Calculated properties

When O3 W1 in P6, hexagonal is calculated with r2SCAN, the net magnetic moment is 0.00 μB/formula unit.

When Br4 Np1 Tl1 in C2/c, monoclinic is calculated with r2SCAN+rVV10, the net magnetic moment is 4.00 μB/formula unit.

When Hf3AlC2 MAX phase is calculated with r2SCAN, the net magnetic moment is 0.00 μB/formula unit.

When I6 Ti1 Zr2 in P-1, triclinic is calculated with r2SCAN+rVV10, the net magnetic moment is 0.00 μB/formula unit.

When TiTa2Sb(PO4)6 in R3 is calculated with r2SCANh, the net magnetic moment is 0.00 μB/formula unit.

When La4Ni3O10 in Cmce is calculated with rVV10 (remark: in its own antiferromagnetic order), the net magnetic moment is 0.00 μB/formula unit.

When Fe4 Mn1 Pt1 in Cmmm, orthorhombic is calculated with PBEsol (remark: another spin order may be lower), the net magnetic moment is 13.29 μB/formula unit.

We ran HSE06 on In3 O6 W1 in P-1, triclinic (remark: the magnetic order is undecided) and found that its net magnetic moment is 0.03 μB/formula unit.

When A15 Nb3Ge in Pm-3n is calculated with B3LYP, the net magnetic moment is 0.00 μB/formula unit.

When Ag1 As1 Bi1 Na5 in P-6m2, hexagonal is calculated with r2SCAN, the net magnetic moment is 0.00 μB/formula unit.

When Ag1 La3 O5 in P21/m, monoclinic is calculated with r2SCAN, the net magnetic moment is 0.00 μB/formula unit.

We ran r2SCAN on chalcopyrite CuAlSe2 in I-42d and found that its net magnetic moment is 0.00 μB/formula unit.